First-principles data

- La2FePdO6 [C2/m]: r2SCAN+U Pugh ratio (K/G) 3.29, P-wave velocity VP 5.67 km/s, transverse sound velocity 2.64 km/s, average sound speed v_avg 2.97 km/s, Debye temperature 380 K, minimal lattice thermal conductivity (k_min) 1.1 W/m-K
- LaNi2Ga [Pmma]: r2SCAN formation energy per atom -0.51 eV per atom
- Ga3P4 [P1]: r2SCAN+rVV10 magnetic moment 0.00 Bohr magnetons per atom
- B7NP6 [R3]: SCAN0 theoretical minimum direct band gap 4.269 eV
- La2Au4SnSb [P-3m1]: r2SCAN main component Vzz of the EFG tensor at La 1.21 ×10²¹ V/m², electric field gradient asymmetry η at the lanthanum nucleus 0.00, La NQCC (absolute value) 6.05 MHz, highest NQR transition frequency for La 1.30 MHz, main component Vzz of the EFG tensor at Sn -10.2 ×10²¹ V/m², electric field gradient asymmetry η at the tin nucleus 0.00
- VP2O7 [Fdd2]: r2SCAN+U (remark: without LO-TO splitting) highest-frequency Γ mode without LO–TO splitting 1355 cm^-1
- P63/mmc Mg(0001) on P-3m1 Ge2Sb2Te5(0001): r2SCAN+rVV10 (remark: this method failed a lab check: work of separation) interfacial work of separation 0.59 J m-2
- wurtzite GaN [P63mc], O on N's site next to interstitial H: HSE06 binding energy (energy released on pairing) for (O_N–H_i)[2+] from O_N[+] + H_i[+] -0.52 eV, binding energy (energy released on pairing) for (O_N–H_i)[0] from O_N[+] + H_i[-] 0.96 eV
- Ti4Ta4SiGe3 [Amm2], on the lattice of Zr4Ta4SiGe3: PBEsol lowest ω_opt(Γ) (< 0 if imaginary) -47.19 cm^-1
- NbIrZn2 [Pmmn]: r2SCAN Zn NQCC (absolute value) 18.4 MHz, highest NQR transition frequency for Zn 5.16 MHz
- CoRhPd [Cmcm]: r2SCAN bare conduction-electron plasma energy Ep 5.49 eV, minimum unscreened plasma energy over polarizations 4.70 eV, lowest plasmon energy 8.16 eV, plasmonic FOM (−Re ε/Im ε) at 633 nm 0.40, solar absorptance of an opaque sample 30 %, T_lum (film thickness 10 nm) 13 %
- AlGeO3 [P-31m]: r2SCAN D_calc 4.21 g/cm³, decomposition energy ΔEd (compound minus competing phases) 19 meV/atom, cohesive energy Ec 5.66 eV per atom